crystal  space group  theory  heat capacity at constant pressure at 300 K by a learned potential [J/(mol K)]  experiment
Zn2VO4  Imma  a learned potential, quasi-harmonic to first order, at constant pressure, without any electrons' part, on a structure that the potential relaxed and DFT didn't  137.2  -
PtYSbO₆  #149  a learned potential, quasi-harmonic to first order, at constant pressure, without any electrons' part, on a structure that the potential relaxed and DFT didn't  162.9  -
calcium hafnium boride CaHf₃B₈  #191  a learned potential, quasi-harmonic to first order, at constant pressure, without any electrons' part, on a structure that the potential relaxed and DFT didn't  199  -
MgCN2  R-3m  a learned potential, quasi-harmonic to first order, at constant pressure, without any electrons' part, on a structure that the potential relaxed and DFT didn't  64.8  -
barium hafnium oxide Ba₄Hf₃O₁₀  #139  a learned potential, quasi-harmonic to first order, at constant pressure, without any electrons' part, on a structure that the potential relaxed and DFT didn't  359  -
Cu₄AgCd₂ intermetallic  #148  a learned potential, quasi-harmonic to first order, at constant pressure, without any electrons' part, on a structure that the potential relaxed and DFT didn't  174.3  -
copper nickel oxide Cu₂NiO₃  #59  a learned potential, quasi-harmonic to first order, at constant pressure, on a structure that the potential relaxed and DFT didn't  121.2  -
Ti2CuB3  Cmcm  a learned potential, quasi-harmonic to first order, at constant pressure, on a structure that the potential relaxed and DFT didn't  102.6  -
tantalum tungsten boride TaWB₂  #38  a learned potential, quasi-harmonic to first order, at constant pressure, without any electrons' part, on a structure that the potential relaxed and DFT didn't  75.6  -
trirutile-type Al₂TeO₆  -  a learned potential, quasi-harmonic to first order, at constant pressure, without any electrons' part, on a structure that the potential relaxed and DFT didn't  145.8  -
CuSn intermetallic  #194  a learned potential, quasi-harmonic to first order, at constant pressure, without any electrons' part, on a structure that the potential relaxed and DFT didn't  49.6  -
hafnium tantalum carbide HfTa₃C₄  #221  a learned potential, quasi-harmonic to first order, at constant pressure, without any electrons' part, on a structure that the potential relaxed and DFT didn't  148.0  -
Hf2Si  I4/mcm  a learned potential, quasi-harmonic to first order, at constant pressure, without any electrons' part, on a structure that the potential relaxed and DFT didn't  69.6  -
AlV₄C₃ MAX phase  -  a learned potential, quasi-harmonic to first order, at constant pressure, without any electrons' part, on a structure that the potential relaxed and DFT didn't  143.2  -
TaNi2Te2  Pnma  a learned potential, quasi-harmonic to first order, at constant pressure, on a structure that the potential relaxed and DFT didn't  119.0  -
nickel boride Ni₃B  #62  a learned potential, quasi-harmonic to first order, at constant pressure, without any electrons' part, on a structure that the potential relaxed and DFT didn't  85.2  heat capacity = 89.6 J/(mol K) (298 K)
barium osmium oxide Ba₄Os₆O₁₉  #197  a learned potential, quasi-harmonic to first order, at constant pressure, without any electrons' part, on a structure that the potential relaxed and DFT didn't  560  -
chromium oxide CrO₂  #60  a learned potential, quasi-harmonic to first order, at constant pressure, on a structure that the potential relaxed and DFT didn't  55.5  -
AlScCO  #166  a learned potential, quasi-harmonic to first order, at constant pressure, without any electrons' part, on a structure that the potential relaxed and DFT didn't  70.8  -
CoAl2O4  Fd-3m  a learned potential, quasi-harmonic to first order, at constant pressure, without any electrons' part, on a structure that the potential relaxed and DFT didn't  118.3  heat capacity = 132.23 J/(mol K) (298 K)
α-B₂O₃  #152  a learned potential, quasi-harmonic to first order, at constant pressure, without any electrons' part, on a structure that the potential relaxed and DFT didn't  62.0  heat capacity = 62.93 J/(mol K) (α (hexagonal), single crystal)
Al₂CaSi₆O₁₆  #1  a learned potential, quasi-harmonic to first order, at constant pressure, without any electrons' part, on a structure that the potential relaxed and DFT didn't  382  -
ScNiSi  Pnma  a learned potential, quasi-harmonic to first order, at constant pressure, on a structure that the potential relaxed and DFT didn't  67.8  -
scandium gallium sulfide Sc₂GaS₄  #12  a learned potential, quasi-harmonic to first order, at constant pressure, without any electrons' part, on a structure that the potential relaxed and DFT didn't  156.8  -
magnesium vanadium oxide Mg₃VO₄  #221  a learned potential, quasi-harmonic to first order, at constant pressure, without any electrons' part, on a structure that the potential relaxed and DFT didn't  151.2  -
Ga₃Ni₈ZrMg₃Ge  #221  a learned potential, quasi-harmonic to first order, at constant pressure, without any electrons' part, on a structure that the potential relaxed and DFT didn't  384  -
rock-salt CoO  Fm-3m  a learned potential, quasi-harmonic to first order, at constant pressure, on a structure that the potential relaxed and DFT didn't  42.6  heat capacity = 54.82 J/(mol K) (300 K)
cesium potassium arsenide CsK₂As  #225  a learned potential, quasi-harmonic to first order, at constant pressure, without any electrons' part, on a structure that the potential relaxed and DFT didn't  106.8  -
Hf2TiTaAl3  P6mm  a learned potential, quasi-harmonic to first order, at constant pressure, without any electrons' part, on a structure that the potential relaxed and DFT didn't  161.0  -